Calculated properties

- C12H16NiO2S8 in P-1, at 4 GPa: r²SCAN+D3(BJ) (remark: without LO-TO splitting) maximum zone-center phonon frequency (no LO-TO splitting) 3157 1/cm
- Cu2O(AsO4) in Pc: r2SCAN net magnetic moment μ 0.00 μB/atom
- K4SnO4(-113) surface in P-1, terminated by O over K: r2SCAN E − E_VBM of occupied surface states 1.89 eV, lowest empty surface level below the bottom of the conduction band 0.80 eV, mean in-plane tensile surface stress 0.2 N/m
- Nb5Pd4As4 in I4/m: PBEsol superconducting energy gap 0.18 meV, relative width of the superconducting gap distribution 67 %, London penetration depth λL 97 nm, coherence length 210 nm, γ (with electron-phonon mass enhancement) 23 mJ/(K² mol of formula units), electronic density of states N(EF) for both spin directions 0.51 per eV per atom
- ScNbCoRu in P4mm: r2SCAN plasma energy 3.71 eV, rms Fermi velocity ⟨v_F²⟩^(1/2) 3.39 ×10⁵ m/s, ρ0λ product 14.0 ×10⁻¹⁶ Ω m², smallest intraband plasma frequency 3.01 eV, largest principal plasma frequency 4.02 eV, resistivity scaling figure of merit ρλ for the best axis 12.5 ×10⁻¹⁶ Ω m²
- CaY2O2(101) surface in I4/mmm, 11.3 Å film: LDA (remark: doubtful) near-Fermi-level density of states (DOS, window half-width ≈ 0.2 eV) 0.765 states/eV per atom
- Sr5SeS4 in C2/m, V_Sr center, site 2a at 0 0 0, in the growth that favours it most: r²SCAN+rVV10 with HSE06 band edges E_f(q = +4, EF = E_VBM) 2.85 eV, E_f(q = +3, EF = E_VBM) 2.68 eV, E_f(q = +2, EF = E_VBM) 2.37 eV, E_f(q = +1, EF = E_VBM) 3.38 eV, E_f(q = 0, EF = E_VBM) 3.78 eV, E_f(q = -1, EF = E_VBM) 3.78 eV
- AgCuHgSiS4 in I-4, Hg on Ag's site: r²SCAN with HSE06 band edges trap level Et − Ev (+/0) 1.45 eV, trap depth Ec − Et (+/0) 0.01 eV